Calculated properties

crystal, symmetry, system, theory, remark, transition level above valence band (+1/0) [eV], transition level below conduction band (+1/0) [eV]
Cd2MgS3, "Imm2, orthorhombic", Tb at the Cd position, r2SCAN with HSE06 band edges, 4f levels left out, 2.73, 0.05